Crystal, Symmetry, Theory, Result
FeOCl, Pmmn, r2SCAN+rVV10, energy difference ΔE = E(AFM) − E(FM) with both states in the same structure -206.8 meV per magnetic atom; change in the magnetic energy difference (antiparallel minus parallel) per 1% volume increase 2.17 meV per magnetic atom; relative volume excess of the ferromagnetic state over the antiparallel spin state 1.96 %; FM/AFM ratio of local magnetic moment magnitudes 1.03; relative reduction in EFM − E_AFM at ΔV/V = +1% 1.0 %; AFM stabilization energy relative to FM order at identical geometry 207 meV per magnetic atom
cubic nickel oxide, -, r2SCAN+U, energy difference ΔE = E(AFM) − E(FM) with both states in the same structure -111.9 meV per magnetic atom; change in the magnetic energy difference (antiparallel minus parallel) per 1% volume increase 3.35 meV per magnetic atom; relative volume excess of the ferromagnetic state over the antiparallel spin state 1.32 %; FM/AFM ratio of local magnetic moment magnitudes 1.03; relative reduction in EFM − E_AFM at ΔV/V = +1% 3.0 %; AFM stabilization energy relative to FM order at identical geometry 112 meV per magnetic atom
Rh2FeSn intermetallic, "I4/mmm, tetragonal", r2SCAN, energy difference ΔE = E(AFM) − E(FM) with both states in the same structure 133.7 meV per magnetic atom; change in the magnetic energy difference (antiparallel minus parallel) per 1% volume increase -0.65 meV per magnetic atom; relative volume excess of the ferromagnetic state over the antiparallel spin state -0.09 %; FM/AFM ratio of local magnetic moment magnitudes 1.25
chromium(II) chloride, "Pnnm, orthorhombic", r2SCAN+rVV10, energy difference ΔE = E(AFM) − E(FM) with both states in the same structure -15.5 meV per magnetic atom; change in the magnetic energy difference (antiparallel minus parallel) per 1% volume increase 0.96 meV per magnetic atom; relative volume excess of the ferromagnetic state over the antiparallel spin state 0.92 %; FM/AFM ratio of local magnetic moment magnitudes 1.01; absolute value of the change in E(↑↓) − E(↑↑) for a volume expansion of 1% 0.96 meV per magnetic atom; unsigned relative volume change to equalize the energies of the two spin orders 12.4 %
silver copper fluoride AgCuF3, "C2/c, monoclinic", r2SCAN, energy difference ΔE = E(AFM) − E(FM) with both states in the same structure -29.0 meV per magnetic atom; change in the magnetic energy difference (antiparallel minus parallel) per 1% volume increase -0.04 meV per magnetic atom; relative volume excess of the ferromagnetic state over the antiparallel spin state -0.01 %; FM/AFM ratio of local magnetic moment magnitudes 1.05